Calculations on Na2Zn(SeO4)2·2H2O in P-1 with DFT (r2SCAN) yield a specific heat at constant volume at 298 K of 0.708 kJ/(kg K).
Calculations on Sr3Cu2Al9 in Immm with DFT (r2SCAN) yield an electric field gradient V_zz at Cu of -0.84 ×10²¹ V/m², an EFG asymmetry (Cu) of 0.29, a Cu quadrupolar coupling magnitude of 4.47 MHz and a highest Cu NQR frequency of 2.27 MHz.
Calculations on In4NAs3 in R3m (-2.4% biaxial strain in the (0001) plane) with hybrid DFT (HSE06) yield a calculated energy band gap of 0.00 eV.
With DFT (r2SCAN), we obtain for trigonal YMgPd2Ga2 in P-3m1 an electric field gradient V_zz at Pd of 5.80 ×10²¹ V/m², an EFG asymmetry (Pd) of 0.00, a Pd quadrupolar coupling magnitude of 92.5 MHz, a highest Pd NQR frequency of 27.8 MHz, an electric field gradient V_zz at Ga of 8.40 ×10²¹ V/m² and an EFG asymmetry (Ga) of 0.00.